Computed values

- Ga4Sb3As (I-42m), (102) facet: RPBE (remark: relaxed again to a volume 9% larger than its try's) ΔE_H (RPBE) 0.74 eV
- LiScAuAl (F-43m): r²SCAN theoretical density 6.99 g/cm^3, atomisation energy per atom 3.85 eV atom⁻¹
- Ti2CoP (P2_1/m): r²SCAN interband ε2 at 0.5 eV 58, interband ε2 at 0.75 eV 40, interband ε2 at 1 eV 36, interband ε2 at 1.25 eV 31, interband ε2 at 1.5 eV 25, interband ε2 at 2 eV 21
- Au2AlTe3 (Cc): r2SCAN+rVV10 g(EF) 0.42 per eV per atom
- Ca3Mn2O7 (I4/mmm): r2SCAN+U splitting between the top valence band and the next same-spin band 0.05 eV
- LaRuO4F (C2/m): r²SCAN number of electrons in occupied 2p states per O atom 4.7, band center ε_2p − E_VBM of occupied O states -3.86 eV, number of electrons in occupied 2p states per F atom 5.5, band center ε_2p − E_VBM of occupied F states -3.77 eV
- La3FeInS7 (P6_3): r²SCAN Vzz at the In nucleus -2.68 ×10²¹ V/m², asymmetry parameter of the electric field gradient at In 0.15, magnitude of the In quadrupole coupling constant 50.1 MHz, highest pure quadrupole resonance frequency of indium 8.33 MHz
- wakefieldite-(Nd) (neodymium vanadate), at 600 K: r²SCAN phonon frequency below which 50% of the heat is carried 63 1/cm, phonon frequency below which 90% of the heat is carried 171 1/cm
- Hf2TiMoN2 (Amm2), (010) facet, 3.7 Å film: r2SCAN+D3(BJ)-ATM+SOC electronic DOS in a window of about ±0.2 eV centered on the Fermi energy 0.935 states/eV per atom
- calcium orthogermanate (Ca2GeO4) (Ama2): rigid-ion Morse (force field) (remark: without LO-TO splitting) top zone-centre optical mode 865 1/cm
- BaLa2Ga6 (P6/mmm): r²SCAN shortest Ga–Ga bond length 2.44 Å, nearest-neighbour bond length d(La–Ga) 3.41 Å, nearest-neighbour bond length d(Ba–Ga) 3.45 Å
- Na4PtIn3O8 (C2/m): r²SCAN nearest-neighbour bond length d(Pt–O) 2.08 Å, nearest-neighbour bond length d(In–O) 2.16 Å, nearest-neighbour bond length d(Na–O) 2.29 Å
- YPd8Ag2 (C2/m): r²SCAN spectral reflectance R(λ) at 450 nm 56 %, spectral reflectance R(λ) at 550 nm 59 %, spectral reflectance R(λ) at 633 nm 59 %, spectral reflectance R(λ) at 650 nm 59 %
- MoGeO2 (C2/m), -3% biaxial strain in the (010) plane: PBEsol+DMFT largest lasting magnetic moment of any d shell in the paramagnetic regime 0.111 μB, max. d-shell μ_inst 1.624 μB, quasi-particle mass in units of the bare band mass 1.128
- Pt2HfO6 (P-31m): r²SCAN K/μ 2.31, longitudinal sound velocity vL 5.80 km/s, S-wave velocity VS 3.04 km/s, mean acoustic wave velocity 3.40 km/s, Debye temp. 450 K, lower limit of lattice thermal conductivity 1.3 W/m·K
- zinc-blende beryllium selenide (F-43m): r²SCAN pressure derivative of the highest mode frequency 9.0 cm-1/GPa, mode Grüneisen parameter γ of the highest optical phonon 1.45, lowest Grüneisen parameter among modes from 50 cm-1 upward 1.45, bulk modulus 80 GPa [experimental value: bulk modulus 92.2 GPa]
- ScSn2/SiGe(001): r²SCAN interfacial energy σ 0.45 J/m²
- KLaHf2O6 (C2/m): vdW-DF2 volume per atom 19.8 Å3/atom
- TaNi2Au (I-4m2): r²SCAN ε1 at 633 nm 17, imaginary part of the dielectric function at 633 nm 26
- Rb2MnZrSe4 (Fddd): r2SCAN+rVV10 volume per atom 33.3 Å3/atom
- GaB4As3PSb (P1): GGA-PBEsol volume per atom 15.4 Å3/atom
- β-bismuth niobate, (001) facet, terminated by O over Bi, from the bulk band edges: r²SCAN surface ionisation energy 7.00 eV
- Sr2ScRuO6 (C2/m): r²SCAN energy above the ground-state hull 0.0 meV atom⁻¹, atomisation energy per atom 5.87 eV atom⁻¹, theoretical density 5.48 g/cm^3
- ZrTiZnGa (I-4m2), -2.4% biaxial strain in the (001) plane: LDA volume per atom 15.6 Å3/atom
- monolayer GaSe on TaS2: r2SCAN+rVV10 work of separation without relaxation 0.257 J/m², out-of-plane spacing between the 2D layer and the electrode 3.37 Å, contact work function 6.13 eV, vacuum level change (sheet-covered minus bare surface) -0.387 eV
- LaBiO4 (C2/c), Sn on Bi's site, in equilibrium with the phases into which the crystal would decompose: r2SCAN with HSE06 band edges (remark: further charges may be stable) defect formation energy at mid-gap 1.57 eV
- Sn3SeS3 (P2_1/m): r2SCAN+rVV10 first moment of the normalized phonon density of states 152 1/cm, first-moment Debye temperature 292 K, largest frequency gap in the phonon band structure 0 1/cm, energy of zero-point lattice vibrations 28.3 meV atom⁻¹, specific heat capacity at constant volume cV (T = 298 K) 0.310 J g⁻¹ K⁻¹
- layered perovskite strontium orthotitanate: r²SCAN pressure derivative of the highest mode frequency 4.6 cm-1/GPa, mode Grüneisen parameter γ of the highest optical phonon 1.14, lowest Grüneisen parameter among modes from 50 cm-1 upward 0.3, bulk modulus 139 GPa
- glassy Si0.29B0.28Al0.27Zr0.16O1.28N0.3: r2SCAN with HSE06's shift (remark: a learned potential made the glass) calculated optical band gap (Tauc) 4.562 eV, n(633 nm) 1.753
- La3Ir2Si3 (Cmcm): r²SCAN ρλ along the worst axis 61.8 ×10⁻¹⁶ Ω m²
- BaRhAsO6 (P312): r²SCAN bulk elastic modulus 107 GPa
- DyHg3 (P6_3/mmc): r²SCAN interband ε2 at 3 eV 10, interband ε2 at 5 eV 5.2